## I-42d CdSnAs2(110) on Pm-3m BaSnO3(110)
r²SCAN+rVV10 with HSE06 band edges results
valence offset (film less substrate): 2.97 eV

## SnZn4Se5 in I-4
MACE-MPA-0 (machine-learned potential) results
bulk modulus: 46 GPa

## HfTaC in Pnma
r2SCAN results
elastic constant (C44): 133 GPa
elastic constant (C55): 121 GPa
elastic constant (C66): 156 GPa

## Pt4GaGe in P4/mmm
PBEsol results
resistivity times mean free path, ρλ (in the basal plane): 17.79 10⁻¹⁶ Ω m²
resistivity times mean free path, ρλ (along c): 17.75 10⁻¹⁶ Ω m²
Poisson's ratio (Hill average): 0.349
longitudinal speed of sound in a polycrystal: 4.331 km/s
transverse speed of sound in a polycrystal: 2.085 km/s
elastic Debye temperature: 275.8 K

## Y2FeIr4Si3 in P-4m2
r2SCAN results
resistivity times mean free path along worst axis: 42.9 ×10⁻¹⁶ Ω m²

## ZnGa2Te4 in I-42m
r²SCAN+SOC results
valence split off energy: 0.84 eV
valence spin splitting: 0.00 meV
valence spin splitting coefficient α: 0.20 eV Å
conduction spin splitting: 9 meV
conduction spin splitting coefficient α: 0.28 eV Å

## ZnFeVO4 in C2/m
r²SCAN+U results
magnetisation: 0.47 T

## Hf3Zr3IrBi2 in P-62m
r2SCAN results
electrons per atom (filled shells, Bi 6s): 1.6
band centre from the Fermi level (filled shells, Bi 6s): -11.88 eV
electrons per atom (filled shells, Bi 6p): 3.6
band centre from the Fermi level (filled shells, Bi 6p): -3.65 eV

## InCrNbO7 in P-3
r²SCAN+rVV10 results
shear modulus: 28 GPa
Young's modulus: 71 GPa

## ScVF6 in Fm-3m, neutral Sc_{i} defect, supercell of 32 atoms
PBEsol+DMFT results
largest lasting moment of a d shell in the paramagnet: 1.972 μB
largest instantaneous moment of a d shell: 2.050 μB

## KLiPO3F·H2O in P21/c
r2SCAN results
rms displacement along one axis at 0 K (K): 0.064 Å
rms displacement along one axis at 0 K (Li): 0.082 Å
rms displacement along one axis at 0 K (H): 0.137 Å
rms displacement along one axis at 0 K (P): 0.048 Å
rms displacement along one axis at 0 K (O): 0.070 Å
rms displacement along one axis at 0 K (F): 0.073 Å

## GaAl3N4 in Pm
r2SCAN results
formation energy: -1.4 eV per atom

## InAl2As3 in Pmn21, (100) slab, film thickness 4.1 Å
r2SCAN results
surface ionization energy: 5.8 eV

## Ga2Te3 in C2/m
HSE06 results
theoretical layer band gap: 0.77 eV

## SrMg2Si in P4/nmm
r2SCAN results
resistivity times mean free path along worst axis: 562 ×10⁻¹⁶ Ω m²

## SrZnSi2O6 in R-3
PBEsol results
volume: 12 Å³ per atom

## Rb2InBiI6 in Fm-3m
MGGAC results
theoretical smallest direct gap: 0.771 eV

## ScBrI2 in Cm
HSE06+D3 results
lowest optical phonon at the zone centre (negative if imaginary): 25.64 cm⁻¹

## NiPd3O6 in Cmmm
r²SCAN+U results
largest spin moment within a sphere: 1.72 μB

## Cu3NbTe2Se2 in Cmm2
r²SCAN and r²SCAN+rVV10 results
remark: signs depend on the cell's orientation
Pockels coefficient (r51): -1.77 pm/V
Pockels coefficient (r13): -1.30 pm/V
Pockels coefficient (r33): 0.96 pm/V
Pockels coefficient (r23): 0.71 pm/V
Pockels coefficient (r42): 0.54 pm/V

## Cs2TlRuCl6 in Fm-3m
HSE06 results
sizes of the largest moments within atomic spheres (Ru): 0.77 μB

## Cu3O2(BO3) in P21/c
r2SCAN results
distance to the next valence band of its spin: 0.01 eV

## MgPd7As2Te2 in I4/mmm
r2SCAN results
formation energy: -0.4 eV per atom

## amorphous Ta2O5, H on O's site, mean over sites
HSE06 results
remark: this method missed its lab check; a learned potential made the glass
vertical level above valence band (charge 0 to +1): 3.43 eV
vertical level below conduction band (charge 0 to +1): 1.46 eV